When PtGe2 (110) on Cu3VS4 (110) is calculated with r²SCAN+rVV10, the d_min (film–substrate) is 2.42 angstrom and the interface dipole Δ is 0.44 eV.
When AgAuB2S4 (I-4) is calculated with PBEsol, the mh* (harmonic average over directions) is 0.690 m₀.
We ran r²SCAN+SOC on LaCoHf2N4 (Cmcm) and found that its orbital magnetic moment of cobalt with spins along the a axis is 0.091 μB and its orbital moment μL of Co for b-axis magnetisation is 0.091 μB.
When Sr2CaBi2 (Cmc2_1) is calculated with PBEsol (remark: doubtful: the gap is so narrow that the bands may be inverted), the electron band mass is 0.26 m₀.
We ran HSE06 on a statistically disordered mixed crystal of Bi1.5Au0.5Se3 (R-3m) and found that its theoretical VBM–CBM gap is 0.42 eV.
When FeZrTe (F-43m) (at 300 K) is calculated with r²SCAN, the lattice thermal conductivity κL is 22 W m⁻¹ K⁻¹, the lattice thermal conductivity without isotope scattering is 24 W m⁻¹ K⁻¹, the lattice thermal conductivity of a polycrystal with 100 nm grains is 15 W m⁻¹ K⁻¹, the phonon thermal diffusivity Dph is 11 mm²/s, the CV/V is 2.08 MJ/(m³ K) and the anharmonic phonon linewidth as a percentage of phonon frequency (weighted by heat capacity) is 0.60.
We ran r²SCAN+rVV10 on Co2IrNb4Se12 (C2/m) and found that its Fermi-level density of states g(EF) in the presence of SOC is 0.22 per eV per atom.
We ran r²SCANh on CuGa3As2Te2 (P-4m2) and found that its theoretical VBM–CBM gap is 0.91 eV.